crystal	symmetry	case	method	remark	result
cubic NiMoTiHf	F-43m, #216	-	r2SCAN	-	R at λ = 450 nm 51 %; R at λ = 550 nm 54 %; R at λ = 633 nm 60 %; R at λ = 650 nm 60 %
NbCrN	P4/nmm	+2% uniaxial strain along [001]	HISS	-	calculated energy band gap 0.00 eV
CaNiP2O7	P-1	-	r2SCAN+U	-	energy above the ground-state hull 5 meV atom⁻¹; crystallographic density Dx 3.64 g/cm3
trigonal BiPbPO6	P312, #149	-	PBEsol	-	volume 13.6 Å³/atom
film of orthorhombic Ba3P4 (110) on cubic MgO (100)	-	-	r2SCAN+rVV10	-	separation work 0.45 J/m²; shortest interatomic distance across the interface 2.73 Å; interface dipole 0.10 eV
trigonal Ra3SeS2	P-3m1, #164	-	HSE06	-	calculated energy band gap 3.15 eV
tetragonal FeRh4La2As3	P-4m2, #115	-	MACE-MPA-0 (machine-learned potential)	-	second-order elastic constant C44 47.29 GPa; Poisson's ratio (Hill) 0.356; longitudinal wave velocity of the polycrystalline aggregate 4.614 km s⁻¹; transverse sound velocity vt of the polycrystalline aggregate 2.182 km s⁻¹; Debye temperature derived from elastic moduli 276.6 K
trigonal NpNiCeO6	P-31c, #163	-	r2SCAN+U	-	volume 13.4 Å³/atom
monoclinic SnCdLi2S3Se	Cm, #8	-	rSCAN	doubtful: it includes the strain energy of another functional's geometry	formation energy per atom -1.00 eV/atom
Mg2CdTe3	Cc	-	r2SCAN+SOC	-	valence-band spin splitting 0.00 meV; conduction band spin-splitting energy 0.00 meV
monoclinic BeLa2BaO5	P21/c, #14	-	HSE06	-	calculated smallest direct band-gap energy Eg,dir 5.41 eV; calculated Eg (with SOC) 5.40 eV
trigonal RbDySe2O8	P-3, #147	-	r2SCAN	-	volume 17.8 Å³/atom